## Sr3La3MgTe8 in R-3m
r²SCAN+rVV10 results
energy above hull: 70 meV/atom
cohesive energy: 4.45 eV/atom
states at Fermi level: 0.28 per eV per atom
unenhanced Sommerfeld coefficient: 9.8 mJ/(mol K²)
density: 5.20 g/cm³
formation energy with spin-orbit coupling: -1.749 eV/atom

## NbFe3B2 in Cmmm
DFT-r2SCAN results
energy above hull: 242 meV/atom
cohesive energy: 5.63 eV/atom
states at Fermi level: 0.64 per eV per atom
unenhanced Sommerfeld coefficient: 9.06 mJ/(mol K²)
density: 7.64 g/cm³

## Sc4FeBi in C2/c
DFT-r2SCAN results
energy above hull: 62 meV/atom
cohesive energy: 4.15 eV/atom
states at Fermi level: 0.55 per eV per atom
unenhanced Sommerfeld coefficient: 7.74 mJ/(mol K²)
density: 5.41 g/cm³
formation energy with spin-orbit coupling: -0.294 eV/atom

## VNi5 in Cmmm
DFT-r2SCAN results
energy above hull: 23 meV/atom
cohesive energy: 4.78 eV/atom
states at Fermi level: 1.06 per eV per atom
unenhanced Sommerfeld coefficient: 15.06 mJ/(mol K²)
density: 8.90 g/cm³